formula, symmetry, functional, result
HfSHBr, "R3m, rhombohedral", r²SCAN+D3(BJ), "volume of the conventional unit cell (hexagonal axes, Z = 3) 212.0 Å³"
Sc23MoSe24S24, "P1, triclinic", r2SCAN meta-GGA, cell volume 1543 Å³; number of formula units Z 1
Mg2HfGeO6, "R3, rhombohedral", MACE-MPA-0 (machine-learned potential), conventional cell volume (hexagonal axes) 326.4 Å³; number of atoms in the cell 30
rhombohedral CsPbF3, -, r2SCAN meta-GGA, "cell volume (hexagonal axes, Z = 6) 662.4 Å³"
HfNbSe3Te, "P3m1, trigonal", rVV10, conventional cell volume (6 atoms) 152.7 Å³
CdGe2Te3, "Immm, orthorhombic", r²SCAN+rVV10, cell volume (Z = 2) 319.6 Å³
Sc2BiSe, "R3m, rhombohedral", r2SCAN meta-GGA, "cell volume V (hexagonal axes, 12 atoms) 284.8 Å³; volume per atom 23.73 Å³"
HfPtSi, "F-43m, cubic", r2SCAN meta-GGA, unit cell volume 223.8 Å³; number of formula units Z 4
LuCuGe, P63mc, r²SCAN+SOC, cell volume V (6 atoms) 105.6 Å³
Na2Ni2Mo3O12, Pna21, r²SCAN+U, unit cell volume (76 atoms) 1010 Å³
V11Fe, Immm, r2SCAN meta-GGA, volume of the conventional unit cell 313.9 Å³; number of formula units Z 2
La2Rh2Te, "P6_3/mmc, hexagonal", r2SCAN meta-GGA, unit-cell volume 272.2 Å³; number of atoms in the cell 10